Computed values

PET-OMat-S (machine-learned potential) gives cubic double perovskite Sr2CdWO6 [Fm-3m] a volume of the unit cell (Z = 4) of 581.4 Å³.

DFT-r2SCAN predicts that Dy2O3 [#166] has a volume of the unit cell (hexagonal axes, 30 atoms) of 409.8 Å³.

PET-OMat-S+D3(BJ) (machine-learned potential) predicts that GeCrTe3 [#148] has a volume of the unit cell (hexagonal axes, Z = 6) of 792.9 Å³.

r2SCAN+rVV10 predicts that Pb3HgI6Br2 [#12] has a volume of the unit cell of 960.7 Å³ and a number of atoms in the cell of 24.

DFT-r2SCAN predicts that Fe7P [#229] has a volume of the unit cell (16 atoms) of 186.2 Å³ and a volume per atom of 11.64 Å³.

DFT-r2SCAN gives Fe5Co3 [#65] a volume of the unit cell of 182.7 Å³ and a number of atoms in the cell of 16.

DFT-r2SCAN predicts that CdZn3S4 [#8] has a volume of the unit cell of 335.3 Å³, a number of formula units Z of 2 and a volume per atom of 20.95 Å³.

DFT-PBE predicts that Tm2CoGa3 [#194] has a volume of the unit cell (Z = 2) of 214.2 Å³.

DFT-PBEsol gives Li2IrO3 [#12] a volume of the unit cell of 305.4 Å³ and a number of formula units Z of 4.

r2SCAN+rVV10 gives NiIn [#194] a volume of the unit cell (4 atoms) of 68.33 Å³.

DFT-PBEsol gives ZrNbW4Cr2N4 [#107] a volume of the unit cell (24 atoms) of 277.4 Å³.

PET-OMat-S+D3(BJ) (machine-learned potential) predicts that Au2HgGeS2Se2 [#5] has a volume of the unit cell (16 atoms) of 383.4 Å³ and a volume per atom of 23.96 Å³.

revPBE+D3(BJ) predicts that BaPbO2 [#28] has a volume of the unit cell (Z = 2) of 165.1 Å³ and a volume per atom of 20.64 Å³.

r2SCAN+D3(BJ) predicts that CBr4 [I-42m] has a volume of the unit cell of 298.3 Å³ and a number of atoms in the cell of 10.

RPBE predicts that ZrHfO4 [#115] has a volume of the unit cell of 70.31 Å³ and a number of formula units Z of 1.

DFT-r2SCAN predicts that Ce2CoTiS5 [Cmc21] has a volume of the unit cell (36 atoms) of 721.4 Å³.

PET-OMat-S (machine-learned potential) predicts that PtNiCu2 [#12] has a volume of the unit cell (Z = 2) of 100.6 Å³.

MACE-MPA-0 (machine-learned potential) predicts that KBa2BiO5 [#71] has a volume of the unit cell of 357.7 Å³, a number of atoms in the cell of 18 and a volume per atom of 19.87 Å³.

DFT-PBEsol gives Zn4TaPN6 [Cm] a volume of the unit cell (Z = 2) of 273.4 Å³.

r2SCAN+U gives ZnMn(SeO4)2 [#119] a volume of the unit cell of 284.2 Å³, a number of atoms in the cell of 24 and a volume per atom of 11.84 Å³.

PET-OMat-S (machine-learned potential) predicts that RuCoAl4 [I4/mmm] has a volume of the unit cell (12 atoms) of 193.1 Å³.

DFT-HSE06 gives FeAu2Cu [P4/mmm] a volume of the unit cell of 61.32 Å³ and a number of atoms in the cell of 4.

DFT-r2SCAN gives Sc2PtSi [#11] a volume of the unit cell of 150.1 Å³, a number of formula units Z of 2 and a volume per atom of 18.76 Å³.

DFT-r2SCAN predicts that La3SnN [#221] has a volume of the unit cell of 133.5 Å³ and a number of formula units Z of 1.

DFT-r2SCAN predicts that Li2PbGeO4 [#121] has a volume of the unit cell (16 atoms) of 193.4 Å³.

PET-OMat-S (machine-learned potential) gives Hg5SSe4 [#160] a volume of the unit cell (hexagonal axes) of 901.2 Å³, a number of atoms in the cell of 30 and a volume per atom of 30.04 Å³.

vdW-DF predicts that PtNiSn2 [#164] has a volume of the unit cell of 81.77 Å³, a number of atoms in the cell of 4 and a volume per atom of 20.44 Å³.

r2SCAN+D3(BJ) predicts that PtPdSe2S2 [#12] has a volume of the unit cell of 251.9 Å³, a number of formula units Z of 2 and a volume per atom of 20.99 Å³.

AM05 predicts that As2SiO5 [#36] (remark: doubtful: it relaxed to a cell whose proportions differ from the given one's by over 8%) has a volume of the unit cell of 423.7 Å³, a number of formula units Z of 4 and a volume per atom of 13.24 Å³.

DFT-r2SCAN predicts that MnCo5As [#123] (remark: doubtful: it relaxed to a cell whose proportions differ from the given one's by over 8%) has a volume of the unit cell (Z = 1) of 88.85 Å³ and a volume per atom of 12.69 Å³.

DFT (LDA) gives MoGaSb [I4mm] a volume of the unit cell of 99.48 Å³ and a number of formula units Z of 2.

HSEsol predicts that Na2WO4 [Fd-3m] has a volume of the unit cell of 742.6 Å³ and a number of formula units Z of 8.